Simulation summary

Formula  Symmetry  Case  Method  Thermoelectric power from AMSET for 10¹⁹ holes/cm³ at 300 K [μV K⁻¹]
K5AgI4  I4/mmm  temperature: 300, carriers: holes, doping: 19  AMSET in r²SCAN with spin-orbit coupling  406